r2SCAN+U run on Cs2VF6 in Cmcm finished: bulk over shear modulus = 2.16, longitudinal sound speed = 3.17 km/s, transverse sound speed = 1.70 km/s, mean sound speed = 1.89 km/s, Debye temperature = 214 K, minimum lattice thermal conductivity = 0.53 W/(m K)
r2SCAN+rVV10 run on TiTaBi in P4/nmm (remark: metallic, and in good metals electrons carry most of the heat) finished: bulk over shear modulus = 2.39, longitudinal sound speed = 2.96 km/s, transverse sound speed = 1.53 km/s, mean sound speed = 1.72 km/s, Debye temperature = 182 K, minimum lattice thermal conductivity = 0.43 W/(m K)
r²SCAN run on Ag2ScF6 in Pnnm finished: bulk over shear modulus = 3.58, longitudinal sound speed = 3.26 km/s, transverse sound speed = 1.47 km/s, mean sound speed = 1.66 km/s, Debye temperature = 195 K, minimum lattice thermal conductivity = 0.54 W/(m K)
r²SCAN run on Nb4VW5 in P4/mmm (remark: metallic, and in good metals electrons carry most of the heat) finished: bulk over shear modulus = 3.47, longitudinal sound speed = 4.98 km/s, transverse sound speed = 2.27 km/s, mean sound speed = 2.56 km/s, Debye temperature = 301 K, minimum lattice thermal conductivity = 0.82 W/(m K)
r2SCAN+rVV10 run on Cu2AuGeTe4 in I-42m (remark: metallic, and in good metals electrons carry most of the heat) finished: bulk over shear modulus = 3.25, longitudinal sound speed = 3.53 km/s, transverse sound speed = 1.65 km/s, mean sound speed = 1.85 km/s, Debye temperature = 184 K, minimum lattice thermal conductivity = 0.42 W/(m K)
r²SCAN run on Y4Ni3Ge in Pmm2 (remark: metallic, and in good metals electrons carry most of the heat) finished: bulk over shear modulus = 3.21, longitudinal sound speed = 4.35 km/s, transverse sound speed = 2.04 km/s, mean sound speed = 2.30 km/s, Debye temperature = 248 K, minimum lattice thermal conductivity = 0.62 W/(m K)
r²SCAN run on MnInTiS3 in Cmcm finished: bulk over shear modulus = 1.23, longitudinal sound speed = 4.15 km/s, transverse sound speed = 2.59 km/s, mean sound speed = 2.85 km/s, Debye temperature = 316 K, minimum lattice thermal conductivity = 0.72 W/(m K)
r²SCAN run on La4Ti3O12 in P-1 finished: bulk over shear modulus = 1.85, longitudinal sound speed = 6.11 km/s, transverse sound speed = 3.43 km/s, mean sound speed = 3.82 km/s, Debye temperature = 483 K, minimum lattice thermal conductivity = 1.3 W/(m K)
r²SCAN run on Mg3In2Sn in P4/mmm (remark: metallic, and in good metals electrons carry most of the heat) finished: bulk over shear modulus = 2.62, longitudinal sound speed = 3.79 km/s, transverse sound speed = 1.91 km/s, mean sound speed = 2.14 km/s, Debye temperature = 224 K, minimum lattice thermal conductivity = 0.52 W/(m K)
r2SCAN+rVV10 run on C14H12Cl2O2 in P-1 finished: bulk over shear modulus = 2.69, longitudinal sound speed = 3.51 km/s, transverse sound speed = 1.75 km/s, mean sound speed = 1.96 km/s, Debye temperature = 271 K, minimum lattice thermal conductivity = 0.84 W/(m K)
r²SCAN run on Mg6IrCu5 in Cmmm (remark: metallic, and in good metals electrons carry most of the heat) finished: bulk over shear modulus = 2.50, longitudinal sound speed = 4.70 km/s, transverse sound speed = 2.40 km/s, mean sound speed = 2.69 km/s, Debye temperature = 324 K, minimum lattice thermal conductivity = 0.87 W/(m K)
r²SCAN run on Li7Pb2 in P-3m1 (remark: metallic, and in good metals electrons carry most of the heat) finished: bulk over shear modulus = 1.26, longitudinal sound speed = 3.39 km/s, transverse sound speed = 2.10 km/s, mean sound speed = 2.32 km/s, Debye temperature = 261 K, minimum lattice thermal conductivity = 0.61 W/(m K)